Simulation summary

With r²SCAN with HSE06 band edges, we obtain for Al on Si's site in Na5Nd4Si4O16F in I-4 (in the growth that favours it most) an E$_{form}$ (E$_{F}$ at midgap) of 0.07 eV. Calculations on Zr on Y's site in YSeF in P21/m (site 2e at 0.54 0.25 0.37, in the growth that favours it most) with r²SCAN with HSE06 band edges yield an E$_{form}$ (E$_{F}$ at midgap) of 0.11 eV. With r²SCAN with HSE06 band edges, we obtain for an Al-on-Mg substitution (Al$_{\mathrm{Mg}}$) in brannerite-type magnesium metavanadate (in the growth limit that most favours this defect) (remark: further charges may be stable) an E$_{form}$ (E$_{F}$ at midgap) of 0.07 eV. With r²SCAN with HSE06 band edges, we obtain for a S antisite on the Cd site (S$_{\mathrm{Cd}}$) in B1 cadmium sulphide (in the growth limit that most favours this defect) (remark: further charges may be stable) an E$_{form}$ (E$_{F}$ at midgap) of 1.11 eV. With r²SCAN with HSE06 band edges, we obtain for Y vacancy in Y2WO6 in P212121 (site 4a at 0.02 0.1 0.47, in the growth that favours it most) an E$_{form}$ (E$_{F}$ at midgap) of 2.73 eV. Calculations on Si on N's site in Li8N2Se in I41md (in the growth that favours it most) with r²SCAN with HSE06 band edges (remark: further charges may be stable) yield an E$_{form}$ (E$_{F}$ at midgap) of 4.57 eV. Calculations on a F-on-O substitution (F$_{\mathrm{O}}$) in Y$_{3}$BiO$_{7}$ in P$\bar{1}$ (Wyckoff position 2i (0.45, 0.36, 0.66), chemical potentials set by the decomposition products) with r²SCAN with HSE06 band edges yield an E$_{form}$ (E$_{F}$ at midgap) of -0.16 eV. Calculations on a Cr-on-Cu substitution (Cr$_{\mathrm{Cu}}$) in CaYCuTeSe$_{2}$ in Cmcm (in the growth limit that most favours this defect) with r²SCAN+rVV10 with HSE06 band edges (remark: further charges may be stable) yield an E$_{form}$ (E$_{F}$ at midgap) of 1.40 eV.